First-principles data

formula; space group; method; remark; result
Ho(IO3)3; P21/c; r2SCAN+D4; -; "unit cell volume 887.1 Å³; number of atoms in the cell 52"
paramelaconite (Cu₄O₃); -; DFT (PBE); -; unit cell volume (Z = 4) 348.0 Å³
TlYP₂Se₆; P2₁, No. 4; HSEsol; -; "unit cell volume 513.2 Å³; number of formula units Z 2"
Ca4MgTe4S; Immm; HISS; -; unit cell volume (Z = 2) 590.0 Å³
Sc2AsSe; P4/mmm; DFT (r2SCAN); -; unit cell volume (4 atoms) 81.48 Å³
Cd4HgZnS6; P3m1; DFT-LDA; -; unit cell volume (Z = 1) 280.0 Å³
NaAg₃C₄N₄S₄; P1, No. 1; PET-OMAD-S (machine-learned potential); -; unit cell volume (Z = 1) 292.6 Å³
rhombohedral sodium metaniobate; R3c, No. 161; DFT (PBEsol); -; "unit cell volume (hexagonal axes) 357.5 Å³; number of atoms in the cell 30"
Mo2RuN3; P-6m2; DFT (r2SCAN); -; "unit cell volume 60.85 Å³; number of atoms in the cell 6"
magnesium germanium nitride; R3m, No. 160; DFT (r2SCAN); -; unit cell volume (hexagonal axes, Z = 3) 143.1 Å³
TlHoTe₂; R-3m, No. 166; r2SCAN+rVV10; -; "unit cell volume (hexagonal axes, Z = 3) 404.0 Å³; volume per atom 33.67 Å³"
Na₃Y₂InS₆; C2/m, No. 12; DFT (PBEsol); -; "unit cell volume 520.5 Å³; number of atoms in the cell 24"
ZnLa₂N₂; I4/mmm, No. 139; SOGGA; -; "unit cell volume 173.4 Å³; number of formula units Z 2"
CrSnO₄; Cmmm, No. 65; hybrid DFT (HSE06); -; "unit cell volume (12 atoms) 127.7 Å³; volume per atom 10.64 Å³"
Pd8SiSb2; C2/m; DFT (r2SCAN); -; "unit cell volume 354.6 Å³; number of atoms in the cell 22; volume per atom 16.12 Å³"
tephroite (dimanganese silicate); -; DFT (r2SCAN); -; "unit cell volume 322.0 Å³; number of atoms in the cell 28"
YTi2Mn3; P4/mmm; DFT (PBEsol); -; unit cell volume (Z = 1) 89.09 Å³
Ca2NH; Fd-3m; hybrid DFT (HSE06); -; "unit cell volume 1027 Å³; number of formula units Z 16"
LuGaO3; I4/mcm; MACE-MPA-0 (machine-learned potential); -; unit cell volume (20 atoms) 219.0 Å³
Ba₃BiN; P6₃/mmc, No. 194; r2SCAN+rVV10; -; "unit cell volume (Z = 2) 335.0 Å³; volume per atom 33.50 Å³"
orthorhombic Y₂TiO₅; Pnma, No. 62; HSEsol; -; "unit cell volume 416.3 Å³; number of formula units Z 4"
NbAl; Cmmm, No. 65; DFT (r2SCAN); -; unit cell volume (Z = 2) 66.72 Å³
MgCo₄S₆; R-3, No. 148; PET-OMat-S (machine-learned potential); -; "unit cell volume (hexagonal axes, Z = 3) 466.2 Å³; volume per atom 14.13 Å³"
LaNi₆Ge₄; P-6m2, No. 187; DFT (r2SCAN); -; "unit cell volume (Z = 1) 153.9 Å³; volume per atom 13.99 Å³"
Y₂ScInN₄; R-3m, No. 166; PET-OMat-S (machine-learned potential); -; unit cell volume (hexagonal axes, 24 atoms) 323.5 Å³
Hf₂ZrNbN₃; R3m, No. 160; PET-OMat-S (machine-learned potential); -; unit cell volume (hexagonal axes, Z = 3) 278.3 Å³
Rh2O3(II)-type aluminium oxide; -; DFT-LDA; -; "unit cell volume 162.5 Å³; number of atoms in the cell 20; volume per atom 8.126 Å³"
CsAgSiC; Ama2, No. 40; AM05; doubtful: it relaxed to a cell whose proportions differ from the given one's by over 8%; unit cell volume (Z = 4) 626.3 Å³
HfZr₂TiN₄; F222, No. 22; BLYP; -; "unit cell volume 382.2 Å³; number of formula units Z 4"
TiPdCuGa; F-43m, No. 216; hybrid DFT (HSE06); -; "unit cell volume (16 atoms) 227.7 Å³; volume per atom 14.23 Å³"
CuVO₃; Cmcm, No. 63; hybrid DFT (HSE06); -; "unit cell volume 285.0 Å³; number of formula units Z 4"
TmCuB₅O₁₀; Ibam, No. 72; DFT (r2SCAN); -; "unit cell volume 658.2 Å³; number of atoms in the cell 68; volume per atom 9.680 Å³"